Crystal  Space group  Theory  Result
AlCr₂Ti₂C₃ MAX phase  -  r2SCAN meta-GGA  net moment 0.4 μB per atom
Cs4Fe5Ge7O24  P-1  r2SCAN+U  density 3.94 g/cm³; energy above competing phases 28 meV/atom
Al₃GdEuO₇  P2₁  r2SCAN meta-GGA  electron density of states mass 0.44 m_e; effective density of conduction states at 300 K 7.3e+18 per cm³; distance to the next conduction band of its spin 0.13 eV; distance to the conduction bottom of the other spin 0.07 eV; hole density of states mass 44 m_e; effective density of valence states at 300 K 7.4e+21 per cm³
Sn₁₅Pr₄Sr  P4/mmm  r2SCAN meta-GGA  bulk modulus 57 GPa